r2SCAN+rVV10 gives amorphous Y39Si33Al28 oxide (remark: a learned potential made the glass) a density ρ of 3.80 g/cm^3.
DFT-r2SCAN predicts that α-V3S has a density ρ of 6.15 g/cm^3, a formation energy ΔEcp relative to the most competing phases of 43 meV atom⁻¹, a cohesive energy (E_coh) of 4.86 eV atom⁻¹ and a total DOS at the Fermi energy of 0.76 per eV per atom.
DFT-r2SCAN gives MgZn2O3 (magnesium zinc oxide) in Imm2, No. 44 a density ρ of 4.76 g/cm^3, a formation energy ΔEcp relative to the most competing phases of 47 meV atom⁻¹ and a cohesive energy (E_coh) of 4.23 eV atom⁻¹.
DFT-r2SCAN gives Ag3PbF6 in Cmmm a density ρ of 6.26 g/cm^3, a formation energy ΔEcp relative to the most competing phases of 46 meV atom⁻¹ and a cohesive energy (E_coh) of 3.25 eV atom⁻¹.
DFT-r2SCAN predicts that CaPd2PtO6 in Cmmm has a density ρ of 7.70 g/cm^3, a formation energy ΔEcp relative to the most competing phases of 35 meV atom⁻¹, a cohesive energy (E_coh) of 4.47 eV atom⁻¹ and a total DOS at the Fermi energy of 0.15 per eV per atom.
DFT-r2SCAN predicts that ThSc4 in Cmmm has a density ρ of 5.24 g/cm^3, a formation energy ΔEcp relative to the most competing phases of 49 meV atom⁻¹, a cohesive energy (E_coh) of 4.36 eV atom⁻¹ and a total DOS at the Fermi energy of 1.35 per eV per atom.
DFT-r2SCAN predicts that Si3C5 in I-42m has a density ρ of 3.29 g/cm^3, a formation energy ΔEcp relative to the most competing phases of 328 meV atom⁻¹ and a cohesive energy (E_coh) of 6.41 eV atom⁻¹.
r2SCAN+rVV10 predicts that amorphous Bi63Te37 oxide (remark: a learned potential made the glass) has a density ρ of 7.386 g/cm^3, an elastic modulus (E) of 40.140 GPa, a ⟨CN_cation⟩ of 4.873, a mean bond length ⟨d⟩ of 2.213 Å and a ΔEf of -1.249 eV atom⁻¹.